{"compound": "orthorhombic Ti3La2BaO10", "space_group": "Cmcm, orthorhombic", "system": "electrons in the conduction band", "method": "r2SCAN+SOC", "maximum S²σ/τ at 300 K [×10¹⁰ W/(m K² s)]": 4.1, "maximum S²σ/τ at 600 K [×10¹⁰ W/(m K² s)]": 8.4, "maximum S²σ/τ at 900 K [×10¹⁰ W/(m K² s)]": 14}